| formula | space group | method | result |
|---|---|---|---|
| Ga1 Mn3 Ti4 | Pmmm, no. 47 | r2SCAN | unscreened intraband plasma energy 3.76 eV; minimum unscreened ħω_p over polarizations 3.00 eV; lowest volume plasmon energy E_p 17.16 eV; solar absorptivity of the opaque material 44 %; luminous transmittance T_lum for a 10 nm thin film 28 %; width of the hyperbolic frequency range 0.00 eV |
| In1 Ir4 Sn3 Sr2 | P-4m2, no. 115 | r2SCAN | unscreened intraband plasma energy 3.60 eV; minimum unscreened ħω_p over polarizations 2.80 eV; lowest volume plasmon energy E_p 12.75 eV; localized surface plasmon resonance quality factor −ε_1/ε_2 at 633 nm 0.22; solar absorptivity of the opaque material 41 %; luminous transmittance T_lum for a 10 nm thin film 29 % |
| Al2 W1 | Cmcm, no. 63 | r2SCAN | unscreened intraband plasma energy 2.30 eV; minimum unscreened ħω_p over polarizations 1.86 eV; lowest volume plasmon energy E_p 19.77 eV; solar absorptivity of the opaque material 53 %; luminous transmittance T_lum for a 10 nm thin film 24 %; width of the hyperbolic frequency range 0.00 eV |
| Ge1 Rh5 Ti2 | Pbam, no. 55 | r2SCAN | unscreened intraband plasma energy 2.63 eV; minimum unscreened ħω_p over polarizations 1.97 eV; lowest volume plasmon energy E_p 22.44 eV; solar absorptivity of the opaque material 42 %; luminous transmittance T_lum for a 10 nm thin film 11 %; width of the hyperbolic frequency range 0.00 eV |
| Ga1 Mg6 Sn2 | Immm, no. 71 | r2SCAN | unscreened intraband plasma energy 3.69 eV; minimum unscreened ħω_p over polarizations 3.62 eV; lowest volume plasmon energy E_p 1.11 eV; optical transparency window width ΔE above the plasmon 0.00 eV; solar absorptivity of the opaque material 52 %; luminous transmittance T_lum for a 10 nm thin film 21 % |
| Ag2Au9Ge | P4/mmm | r2SCAN | unscreened intraband plasma energy 5.78 eV; minimum unscreened ħω_p over polarizations 5.53 eV; localized surface plasmon resonance quality factor −ε_1/ε_2 at 633 nm 1.2; solar absorptivity of the opaque material 25 %; luminous transmittance T_lum for a 10 nm thin film 37 %; width of the hyperbolic frequency range 0.00 eV |
| Cu1 Ge2 Mg2 Ni1 | Ibam, no. 72 | r2SCAN | unscreened intraband plasma energy 5.34 eV; minimum unscreened ħω_p over polarizations 4.69 eV; lowest volume plasmon energy E_p 15.80 eV; localized surface plasmon resonance quality factor −ε_1/ε_2 at 633 nm 0.27; solar absorptivity of the opaque material 39 %; luminous transmittance T_lum for a 10 nm thin film 47 % |
| B4 Cr1 Ti1 | Immm, no. 71 | r2SCAN | unscreened intraband plasma energy 3.91 eV; minimum unscreened ħω_p over polarizations 3.66 eV; lowest volume plasmon energy E_p 23.56 eV; localized surface plasmon resonance quality factor −ε_1/ε_2 at 633 nm 0.05; solar absorptivity of the opaque material 43 %; luminous transmittance T_lum for a 10 nm thin film 24 % |
| Au6 Ca5 La1 | Cmmm, no. 65 | r2SCAN | unscreened intraband plasma energy 4.87 eV; minimum unscreened ħω_p over polarizations 4.64 eV; lowest volume plasmon energy E_p 2.48 eV; optical transparency window width ΔE above the plasmon 0.00 eV; localized surface plasmon resonance quality factor −ε_1/ε_2 at 633 nm 1.4; solar absorptivity of the opaque material 32 % |
| Ni1 P1 Zr1 | P-6m2, no. 187 | r2SCAN | unscreened intraband plasma energy 4.40 eV; lowest volume plasmon energy E_p 19.55 eV; solar absorptivity of the opaque material 53 %; luminous transmittance T_lum for a 10 nm thin film 30 %; width of the hyperbolic frequency range 0.00 eV; average interband ε₂ between 800 and 2500 nm 12 |
| Au1 Ca2 Ge4 Zn3 | P-4m2, no. 115 | r2SCAN | unscreened intraband plasma energy 4.54 eV; minimum unscreened ħω_p over polarizations 2.58 eV; lowest volume plasmon energy E_p 14.19 eV; solar absorptivity of the opaque material 40 %; luminous transmittance T_lum for a 10 nm thin film 24 %; width of the hyperbolic frequency range 0.27 eV |
| Nb2CoNi3 | P63/mmc | r2SCAN | unscreened intraband plasma energy 2.92 eV; lowest volume plasmon energy E_p 17.10 eV; localized surface plasmon resonance quality factor −ε_1/ε_2 at 633 nm 0.33; solar absorptivity of the opaque material 33 %; luminous transmittance T_lum for a 10 nm thin film 16 %; width of the hyperbolic frequency range 0.00 eV |
| Ir | R-3m | r2SCAN | unscreened intraband plasma energy 8.54 eV; minimum unscreened ħω_p over polarizations 7.60 eV; localized surface plasmon resonance quality factor −ε_1/ε_2 at 633 nm 0.50; solar absorptivity of the opaque material 23 %; luminous transmittance T_lum for a 10 nm thin film 10 %; width of the hyperbolic frequency range 0.00 eV |
| Cr3 N1 Ru1 | Pm-3m, no. 221 | r2SCAN | unscreened intraband plasma energy 3.58 eV; lowest volume plasmon energy E_p 9.83 eV; localized surface plasmon resonance quality factor −ε_1/ε_2 at 633 nm 0.25; solar absorptivity of the opaque material 36 %; luminous transmittance T_lum for a 10 nm thin film 18 %; average interband ε₂ between 800 and 2500 nm 49 |
| Pd1 Rh6 V1 | P4/mmm, no. 123 | r2SCAN | unscreened intraband plasma energy 5.98 eV; minimum unscreened ħω_p over polarizations 5.22 eV; lowest volume plasmon energy E_p 9.16 eV; localized surface plasmon resonance quality factor −ε_1/ε_2 at 633 nm 0.71; solar absorptivity of the opaque material 21 %; luminous transmittance T_lum for a 10 nm thin film 9 % |
| Cu3 Ga8 Pd1 | Pm-3m, no. 221 | r2SCAN | unscreened intraband plasma energy 7.32 eV; lowest volume plasmon energy E_p 14.57 eV; localized surface plasmon resonance quality factor −ε_1/ε_2 at 633 nm 0.43; solar absorptivity of the opaque material 22 %; luminous transmittance T_lum for a 10 nm thin film 17 %; average interband ε₂ between 800 and 2500 nm 51 |